First-principles data

* tetragonal PbHgS₂ (#123): BEEF-vdW unit cell volume (4 atoms) 100.6 Å³, volume per atom 25.15 Å³
* tetragonal CaSrZr₂O₆ (#123): MACE-MPA-0 (machine-learned potential) unit cell volume 145.9 Å³, number of formula units Z 1
* tetragonal CsAgC₂ (#131): r²SCAN cell volume (Z = 2) 242.2 Å³
* IrCoGe2 (P4/mmm): PET-OMat-S (machine-learned potential) conventional cell volume 55.06 Å³, number of formula units Z 1
* cubic Pt (platinum) (#225): MEAM (force field) unit cell volume (4 atoms) 60.11 Å³
* Ir2Rh3Ag (P3m1): PET-MAD-S 1.6 (machine-learned potential) cell volume (Z = 1) 87.02 Å³
* tetragonal ZrPd₉Ga₂ (#123): r²SCAN unit cell volume 181.6 Å³, number of atoms in the cell 12
* BaY2O4 (Cmcm): GGA-PBE volume of the unit cell (Z = 4) 449.4 Å³
* zinc-blende stannous telluride: r²SCAN unit cell volume 368.5 Å³, number of atoms in the cell 8
* tetragonal Ni₂InSn₃ (#115): r²SCAN unit-cell volume (Z = 1) 118.6 Å³
* monoclinic HfTiWSi₆ (#3): PET-OMAD-S (machine-learned potential) volume of the unit cell (9 atoms) 128.1 Å³
* cubic ScRhNiGa (#216): PET-OMat-S (machine-learned potential) unit cell volume (Z = 4) 234.4 Å³